{"compound": "Ga2Rh5Y2Sb", "space_group": "P4/mbm, No. 127", "method": "DFT-r2SCAN", "energy above the ground-state hull [meV/atom]": 0.0, "cohesive energy (E_coh) [eV/atom]": 5.23, "Fermi-level density of states [per eV per atom]": 0.28, "bare Sommerfeld coefficient [mJ/(mol K²)]": 6.6, "crystal density [g/cc]": 9.29, "ΔH_f (incl. SOC) [eV/atom]": -0.862}
{"compound": "NiPd2Si", "space_group": "Cmcm, No. 63", "method": "DFT-r2SCAN", "energy above the ground-state hull [meV/atom]": 111, "cohesive energy (E_coh) [eV/atom]": 4.82, "Fermi-level density of states [per eV per atom]": 0.41, "bare Sommerfeld coefficient [mJ/(mol K²)]": 3.84, "crystal density [g/cc]": 9.51}
{"compound": "IrCaSi", "space_group": "P4/nmm, No. 129", "method": "DFT-r2SCAN", "energy above the ground-state hull [meV/atom]": 34, "cohesive energy (E_coh) [eV/atom]": 5.50, "Fermi-level density of states [per eV per atom]": 0.47, "bare Sommerfeld coefficient [mJ/(mol K²)]": 3.33, "crystal density [g/cc]": 7.33, "ΔH_f (incl. SOC) [eV/atom]": -0.857}
{"compound": "MoNbSe4", "space_group": "P-6m2, No. 187", "method": "r2SCAN+rVV10", "energy above the ground-state hull [meV/atom]": 16, "cohesive energy (E_coh) [eV/atom]": 4.80, "Fermi-level density of states [per eV per atom]": 0.11, "bare Sommerfeld coefficient [mJ/(mol K²)]": 1.62, "crystal density [g/cc]": 6.49}
{"compound": "Mg2RuZn3", "space_group": "R-3m", "method": "DFT-r2SCAN", "energy above the ground-state hull [meV/atom]": 0.0, "cohesive energy (E_coh) [eV/atom]": 2.59, "Fermi-level density of states [per eV per atom]": 0.33, "bare Sommerfeld coefficient [mJ/(mol K²)]": 4.62, "crystal density [g/cc]": 6.09}
{"compound": "Co7Gd2", "space_group": "R-3m, No. 166", "method": "DFT-r2SCAN", "energy above the ground-state hull [meV/atom]": 2, "cohesive energy (E_coh) [eV/atom]": 4.65, "Fermi-level density of states [per eV per atom]": 0.98, "bare Sommerfeld coefficient [mJ/(mol K²)]": 20.79, "crystal density [g/cc]": 9.23}
{"compound": "ordered Ba0.2Sr0.8", "space_group": "C2/m, No. 12", "method": "DFT-r2SCAN", "energy above the ground-state hull [meV/atom]": 0.0, "cohesive energy (E_coh) [eV/atom]": 1.86, "Fermi-level density of states [per eV per atom]": 0.57, "bare Sommerfeld coefficient [mJ/(mol K²)]": 1.33, "crystal density [g/cc]": 2.78}
{"compound": "Bi12Ru4La", "space_group": "Im-3, No. 204", "method": "r2SCAN+rVV10", "energy above the ground-state hull [meV/atom]": 47, "cohesive energy (E_coh) [eV/atom]": 3.73, "Fermi-level density of states [per eV per atom]": 0.55, "bare Sommerfeld coefficient [mJ/(mol K²)]": 22.1, "crystal density [g/cc]": 11.2, "ΔH_f (incl. SOC) [eV/atom]": -0.062}
{"compound": "Cr4LaC4", "space_group": "I4/m, No. 87", "method": "DFT-r2SCAN", "energy above the ground-state hull [meV/atom]": 26, "cohesive energy (E_coh) [eV/atom]": 5.47, "Fermi-level density of states [per eV per atom]": 0.43, "bare Sommerfeld coefficient [mJ/(mol K²)]": 9.18, "crystal density [g/cc]": 6.31}
{"compound": "HfZr3Pb2C2", "space_group": "P3m1", "method": "DFT-r2SCAN", "energy above the ground-state hull [meV/atom]": 0.0, "cohesive energy (E_coh) [eV/atom]": 6.32, "Fermi-level density of states [per eV per atom]": 0.40, "bare Sommerfeld coefficient [mJ/(mol K²)]": 7.60, "crystal density [g/cc]": 9.99, "ΔH_f (incl. SOC) [eV/atom]": -0.785}
{"compound": "Hf5C4N", "space_group": "Immm, No. 71", "method": "DFT-r2SCAN", "energy above the ground-state hull [meV/atom]": 0.0, "cohesive energy (E_coh) [eV/atom]": 8.01, "Fermi-level density of states [per eV per atom]": 0.14, "bare Sommerfeld coefficient [mJ/(mol K²)]": 3.3, "crystal density [g/cc]": 12.86, "ΔH_f (incl. SOC) [eV/atom]": -1.301}
{"compound": "FeCrP2", "space_group": "Pmn2_1, No. 31", "method": "DFT-r2SCAN", "energy above the ground-state hull [meV/atom]": 55, "cohesive energy (E_coh) [eV/atom]": 4.19, "Fermi-level density of states [per eV per atom]": 0.33, "bare Sommerfeld coefficient [mJ/(mol K²)]": 3.12, "crystal density [g/cc]": 5.71}
{"compound": "Ga8Ir3Ho3", "space_group": "Immm, No. 71", "method": "DFT-r2SCAN", "remark": "4f levels left out", "energy above the ground-state hull [meV/atom]": 60, "Fermi-level density of states [per eV per atom]": 0.43, "bare Sommerfeld coefficient [mJ/(mol K²)]": 14.1, "crystal density [g/cc]": 10.91, "ΔH_f (incl. SOC) [eV/atom]": -0.745}
{"compound": "Ca3Cu2In9", "space_group": "Immm", "method": "DFT-r2SCAN", "energy above the ground-state hull [meV/atom]": 71, "cohesive energy (E_coh) [eV/atom]": 2.88, "Fermi-level density of states [per eV per atom]": 0.30, "bare Sommerfeld coefficient [mJ/(mol K²)]": 9.9, "crystal density [g/cc]": 6.34}
{"compound": "La4GeAsN", "space_group": "Cmcm", "method": "r2SCAN+rVV10", "energy above the ground-state hull [meV/atom]": 107, "cohesive energy (E_coh) [eV/atom]": 5.33, "Fermi-level density of states [per eV per atom]": 0.53, "bare Sommerfeld coefficient [mJ/(mol K²)]": 8.82, "crystal density [g/cc]": 6.30}
{"compound": "In2AgLa6", "space_group": "P-62m, No. 189", "method": "DFT-r2SCAN", "energy above the ground-state hull [meV/atom]": 42, "cohesive energy (E_coh) [eV/atom]": 3.83, "Fermi-level density of states [per eV per atom]": 1.02, "bare Sommerfeld coefficient [mJ/(mol K²)]": 21.60, "crystal density [g/cc]": 6.59}